DFT results

DFT (PBEsol) run on cubic MgRh2In (Fm-3m) finished: lowest zone-center optical phonon frequency (negative if imaginary) = 166.2 cm-1, mean linear expansion coefficient α at 300 K = 10.11 ×10⁻⁶ K⁻¹, thermodynamic Grüneisen parameter γth at 300 K = 1.882, isobaric heat capacity at 300 K = 95.52 J/(mol K), absolute entropy at 298.15 K = 126.28 J/(mol K)
DFT (r2SCAN) run on InAlPAs (R3m) finished: lowest zone-center optical phonon frequency (negative if imaginary) = 65.07 cm-1, mean linear expansion coefficient α at 300 K = 4.809 ×10⁻⁶ K⁻¹, in-plane (⊥ c) coefficient of linear thermal expansion at 300 K = 4.789 ×10⁻⁶ K⁻¹, linear thermal expansion coefficient parallel to the c axis at 300 K = 4.850 ×10⁻⁶ K⁻¹, thermodynamic Grüneisen parameter γth at 300 K = 0.683, isobaric heat capacity at 300 K = 89.20 J/(mol K)
DFT (PBEsol) run on tetragonal YCu2Si2 (I4/mmm) finished: lowest zone-center optical phonon frequency (negative if imaginary) = 120.2 cm-1, mean linear expansion coefficient α at 300 K = 11.01 ×10⁻⁶ K⁻¹, thermodynamic Grüneisen parameter γth at 300 K = 1.715, isobaric heat capacity at 300 K = 114.55 J/(mol K), absolute entropy at 298.15 K = 139.35 J/(mol K)
DFT (PBEsol) run on tetragonal RbCu4S3 (P4/mmm) finished: lowest zone-center optical phonon frequency (negative if imaginary) = 61.80 cm-1, mean linear expansion coefficient α at 300 K = 28.70 ×10⁻⁶ K⁻¹, thermodynamic Grüneisen parameter γth at 300 K = 1.960, isobaric heat capacity at 300 K = 200.48 J/(mol K), absolute entropy at 298.15 K = 310.56 J/(mol K)
PET-OMAD-S (machine-learned potential) run on tetragonal W2IrPt (P4/mmm) finished: lowest zone-center optical phonon frequency (negative if imaginary) = 88.05 cm-1, mean linear expansion coefficient α at 300 K = 5.862 ×10⁻⁶ K⁻¹, in-plane (⊥ c) coefficient of linear thermal expansion at 300 K = 5.676 ×10⁻⁶ K⁻¹, linear thermal expansion coefficient parallel to the c axis at 300 K = 6.234 ×10⁻⁶ K⁻¹, thermodynamic Grüneisen parameter γth at 300 K = 2.143, isobaric heat capacity at 300 K = 97.12 J/(mol K)
DFT (PBEsol) run on scheelite scandium vanadate (ScVO4) finished: lowest zone-center optical phonon frequency (negative if imaginary) = 170.9 cm-1, mean linear expansion coefficient α at 300 K = 6.713 ×10⁻⁶ K⁻¹, thermodynamic Grüneisen parameter γth at 300 K = 1.158, isobaric heat capacity at 300 K = 111.00 J/(mol K), absolute entropy at 298.15 K = 102.96 J/(mol K) [expt.: ScVO4 (zircon, I41/amd): linear thermal expansion coefficient 3.9 10⁻⁶/K (along a, 293 to 1473 K, high-temperature XRD)]
PET-OMAD-S (machine-learned potential) run on InVO4 (Cmcm) finished: lowest zone-center optical phonon frequency (negative if imaginary) = 100.5 cm-1, mean linear expansion coefficient α at 300 K = 5.579 ×10⁻⁶ K⁻¹, thermodynamic Grüneisen parameter γth at 300 K = 0.560, isobaric heat capacity at 300 K = 111.90 J/(mol K), absolute entropy at 298.15 K = 118.68 J/(mol K)
PET-OMAD-S (machine-learned potential) run on tetragonal Pd2SSe (P-4m2) finished: lowest zone-center optical phonon frequency (negative if imaginary) = 107.1 cm-1, mean linear expansion coefficient α at 300 K = 6.056 ×10⁻⁶ K⁻¹, thermodynamic Grüneisen parameter γth at 300 K = 0.742, isobaric heat capacity at 300 K = 91.48 J/(mol K), absolute entropy at 298.15 K = 129.20 J/(mol K)
DFT (PBEsol) run on cubic tin disulfide (SnS2) (Fd-3m) finished: lowest zone-center optical phonon frequency (negative if imaginary) = 56.53 cm-1, mean linear expansion coefficient α at 300 K = 8.950 ×10⁻⁶ K⁻¹, thermodynamic Grüneisen parameter γth at 300 K = 0.679, isobaric heat capacity at 300 K = 68.73 J/(mol K), absolute entropy at 298.15 K = 89.58 J/(mol K) [expt.: SnS2 (P-3m1): heat capacity 70.12 J/(mol K) (298 K), standard entropy 87 J/(mol K) (298 K)]
DFT (r2SCAN) run on orthorhombic Al2B4N3P3 (C222) finished: lowest zone-center optical phonon frequency (negative if imaginary) = 188.5 cm-1, mean linear expansion coefficient α at 300 K = 3.598 ×10⁻⁶ K⁻¹, thermodynamic Grüneisen parameter γth at 300 K = 0.811, isobaric heat capacity at 300 K = 180.6 J/(mol K), absolute entropy at 298.15 K = 124.4 J/(mol K)
PET-OMAD-S (machine-learned potential) run on orthorhombic TaW (Cmme) finished: lowest zone-center optical phonon frequency (negative if imaginary) = 72.02 cm-1, mean linear expansion coefficient α at 300 K = 5.577 ×10⁻⁶ K⁻¹, thermodynamic Grüneisen parameter γth at 300 K = 1.594, isobaric heat capacity at 300 K = 48.36 J/(mol K), absolute entropy at 298.15 K = 73.26 J/(mol K)
PET-OMAD-S (machine-learned potential) run on monoclinic BeCd2STe2 (Cm) finished: lowest zone-center optical phonon frequency (negative if imaginary) = 45.39 cm-1, mean linear expansion coefficient α at 300 K = 7.262 ×10⁻⁶ K⁻¹, thermodynamic Grüneisen parameter γth at 300 K = 0.776, isobaric heat capacity at 300 K = 137.46 J/(mol K), absolute entropy at 298.15 K = 222.54 J/(mol K)
PET-OMAD-S (machine-learned potential) run on rhombohedral Sr2BiI (R-3m) finished: lowest zone-center optical phonon frequency (negative if imaginary) = 48.07 cm-1, mean linear expansion coefficient α at 300 K = 25.70 ×10⁻⁶ K⁻¹, in-plane (⊥ c) coefficient of linear thermal expansion at 300 K = 23.77 ×10⁻⁶ K⁻¹, linear thermal expansion coefficient parallel to the c axis at 300 K = 29.55 ×10⁻⁶ K⁻¹, thermodynamic Grüneisen parameter γth at 300 K = 1.501, isobaric heat capacity at 300 K = 101.88 J/(mol K)
PET-OMAD-S (machine-learned potential) run on tetragonal ScInN2 (P4/nmm) finished: lowest zone-center optical phonon frequency (negative if imaginary) = 112.0 cm-1, mean linear expansion coefficient α at 300 K = 9.705 ×10⁻⁶ K⁻¹, in-plane (⊥ c) coefficient of linear thermal expansion at 300 K = 9.665 ×10⁻⁶ K⁻¹, linear thermal expansion coefficient parallel to the c axis at 300 K = 9.786 ×10⁻⁶ K⁻¹, thermodynamic Grüneisen parameter γth at 300 K = 1.891, isobaric heat capacity at 300 K = 81.96 J/(mol K)
DFT (r2SCAN) run on cubic Mg3Ga (Pm-3m) finished: lowest zone-center optical phonon frequency (negative if imaginary) = 143.5 cm-1, mean linear expansion coefficient α at 300 K = 23.48 ×10⁻⁶ K⁻¹, thermodynamic Grüneisen parameter γth at 300 K = 1.719, isobaric heat capacity at 300 K = 98.24 J/(mol K), absolute entropy at 298.15 K = 133.52 J/(mol K)
DFT (PBEsol) run on monoclinic GaAlP2 (P2_1/m) finished: lowest zone-center optical phonon frequency (negative if imaginary) = 65.68 cm-1, mean linear expansion coefficient α at 300 K = 4.638 ×10⁻⁶ K⁻¹, thermodynamic Grüneisen parameter γth at 300 K = 0.629, isobaric heat capacity at 300 K = 85.48 J/(mol K), absolute entropy at 298.15 K = 96.36 J/(mol K)
DFT (PBEsol) run on tetragonal carbon dioxide (CO2) (P4_32_12) finished: lowest zone-center optical phonon frequency (negative if imaginary) = 159.3 cm-1, mean linear expansion coefficient α at 300 K = 5.809 ×10⁻⁶ K⁻¹, thermodynamic Grüneisen parameter γth at 300 K = 0.887, isobaric heat capacity at 300 K = 35.16 J/(mol K), absolute entropy at 298.15 K = 23.649 J/(mol K)
DFT (r2SCAN) run on tetragonal In3Al2As5 (I-4m2) finished: lowest zone-center optical phonon frequency (negative if imaginary) = 47.22 cm-1, mean linear expansion coefficient α at 300 K = 4.297 ×10⁻⁶ K⁻¹, thermodynamic Grüneisen parameter γth at 300 K = 0.569, isobaric heat capacity at 300 K = 231.4 J/(mol K), absolute entropy at 298.15 K = 343.5 J/(mol K)
DFT (PBEsol) run on orthorhombic scandium(III) sulfide (Sc2S3) (Immm) finished: lowest zone-center optical phonon frequency (negative if imaginary) = 117.2 cm-1, mean linear expansion coefficient α at 300 K = 9.946 ×10⁻⁶ K⁻¹, thermodynamic Grüneisen parameter γth at 300 K = 0.971, isobaric heat capacity at 300 K = 113.10 J/(mol K), absolute entropy at 298.15 K = 133.50 J/(mol K) [expt.: Sc2S3 (Fddd): standard entropy 29.5 cal/(mol K) (298 K)]
PET-OMAD-S (machine-learned potential) run on CaMg3 (Fm-3m) finished: lowest zone-center optical phonon frequency (negative if imaginary) = 169.3 cm-1, mean linear expansion coefficient α at 300 K = 26.67 ×10⁻⁶ K⁻¹, thermodynamic Grüneisen parameter γth at 300 K = 1.556, isobaric heat capacity at 300 K = 98.12 J/(mol K), absolute entropy at 298.15 K = 137.24 J/(mol K)
DFT (r2SCAN) run on cubic Ti3In (Pm-3n) finished: lowest zone-center optical phonon frequency (negative if imaginary) = 102.4 cm-1, mean linear expansion coefficient α at 300 K = 9.793 ×10⁻⁶ K⁻¹, thermodynamic Grüneisen parameter γth at 300 K = 1.509, isobaric heat capacity at 300 K = 98.32 J/(mol K), absolute entropy at 298.15 K = 127.60 J/(mol K)
PET-OMAD-S (machine-learned potential) run on orthorhombic CuPt3 (Pmmm) finished: lowest zone-center optical phonon frequency (negative if imaginary) = 77.47 cm-1, mean linear expansion coefficient α at 300 K = 8.708 ×10⁻⁶ K⁻¹, thermodynamic Grüneisen parameter γth at 300 K = 2.218, isobaric heat capacity at 300 K = 97.92 J/(mol K), absolute entropy at 298.15 K = 155.44 J/(mol K)
PET-OMAD-S (machine-learned potential) run on cubic BaSrPb (F-43m) finished: lowest zone-center optical phonon frequency (negative if imaginary) = 77.21 cm-1, mean linear expansion coefficient α at 300 K = 28.50 ×10⁻⁶ K⁻¹, thermodynamic Grüneisen parameter γth at 300 K = 1.814, isobaric heat capacity at 300 K = 77.58 J/(mol K), absolute entropy at 298.15 K = 165.21 J/(mol K)
PET-OMAD-S (machine-learned potential) run on In2PAs (P-4m2) finished: lowest zone-center optical phonon frequency (negative if imaginary) = 45.64 cm-1, mean linear expansion coefficient α at 300 K = 5.850 ×10⁻⁶ K⁻¹, thermodynamic Grüneisen parameter γth at 300 K = 0.710, isobaric heat capacity at 300 K = 93.28 J/(mol K), absolute entropy at 298.15 K = 142.88 J/(mol K)
DFT (PBEsol) run on tetragonal Ti2MoGa (P4/mmm) finished: lowest zone-center optical phonon frequency (negative if imaginary) = 167.7 cm-1, mean linear expansion coefficient α at 300 K = 8.121 ×10⁻⁶ K⁻¹, thermodynamic Grüneisen parameter γth at 300 K = 1.479, isobaric heat capacity at 300 K = 94.88 J/(mol K), absolute entropy at 298.15 K = 114.88 J/(mol K)
DFT (LDA) run on MgSc2Al (Fm-3m) finished: lowest zone-center optical phonon frequency (negative if imaginary) = 216.7 cm-1, mean linear expansion coefficient α at 300 K = 12.09 ×10⁻⁶ K⁻¹, thermodynamic Grüneisen parameter γth at 300 K = 1.336, isobaric heat capacity at 300 K = 94.40 J/(mol K), absolute entropy at 298.15 K = 113.32 J/(mol K)
PET-OMAD-S (machine-learned potential) run on cotunnite (lead chloride) (PbCl2) (Pnma), under an applied pressure of 4 GPa finished: lowest zone-center optical phonon frequency (negative if imaginary) = 27.72 cm-1, mean linear expansion coefficient α at 300 K = 17.58 ×10⁻⁶ K⁻¹, thermodynamic Grüneisen parameter γth at 300 K = 1.641, isobaric heat capacity at 300 K = 73.86 J/(mol K), absolute entropy at 298.15 K = 124.80 J/(mol K) [expt.: PbCl2 (C23, Pnma) at ambient pressure: heat capacity 77.8 J/(mol K) (298 K); PbCl2 (Pnma) at ambient pressure: linear thermal expansion coefficient 31 10⁻⁶/K (293 to 393 K); PbCl2 (orthorhombic, Pnma) at ambient pressure: standard entropy 136 J/(mol K)]
DFT (PBEsol) run on cubic TaWMoRu (F-43m) finished: lowest zone-center optical phonon frequency (negative if imaginary) = 123.8 cm-1, mean linear expansion coefficient α at 300 K = 6.097 ×10⁻⁶ K⁻¹, thermodynamic Grüneisen parameter γth at 300 K = 2.033, isobaric heat capacity at 300 K = 97.96 J/(mol K), absolute entropy at 298.15 K = 138.20 J/(mol K)
PET-OMAD-S (machine-learned potential) run on monoclinic SiSn3O8 (C2/m) finished: lowest zone-center optical phonon frequency (negative if imaginary) = 118.2 cm-1, mean linear expansion coefficient α at 300 K = 4.465 ×10⁻⁶ K⁻¹, thermodynamic Grüneisen parameter γth at 300 K = 0.967, isobaric heat capacity at 300 K = 216.2 J/(mol K), absolute entropy at 298.15 K = 192.7 J/(mol K)
DFT (PBEsol) run on tetragonal Be4CdTe5 (I-4m2) finished: lowest zone-center optical phonon frequency (negative if imaginary) = 38.64 cm-1, relative permittivity εr (electronic contribution, averaged over directions) = 7.895, mean linear expansion coefficient α at 300 K = 6.673 ×10⁻⁶ K⁻¹, thermodynamic Grüneisen parameter γth at 300 K = 0.758, isobaric heat capacity at 300 K = 216.0 J/(mol K), absolute entropy at 298.15 K = 315.0 J/(mol K)
PET-OMAD-S (machine-learned potential) run on YInSe2 (R-3m) finished: lowest zone-center optical phonon frequency (negative if imaginary) = 50.71 cm-1, mean linear expansion coefficient α at 300 K = 22.11 ×10⁻⁶ K⁻¹, in-plane (⊥ c) coefficient of linear thermal expansion at 300 K = 13.16 ×10⁻⁶ K⁻¹, linear thermal expansion coefficient parallel to the c axis at 300 K = 39.99 ×10⁻⁶ K⁻¹, thermodynamic Grüneisen parameter γth at 300 K = 1.758, isobaric heat capacity at 300 K = 100.64 J/(mol K)
PET-OMAD-S (machine-learned potential) run on orthorhombic TaNbN2 (Cmc2_1) finished: lowest zone-center optical phonon frequency (negative if imaginary) = 171.5 cm-1, mean linear expansion coefficient α at 300 K = 5.399 ×10⁻⁶ K⁻¹, thermodynamic Grüneisen parameter γth at 300 K = 1.676, isobaric heat capacity at 300 K = 76.32 J/(mol K), absolute entropy at 298.15 K = 68.04 J/(mol K)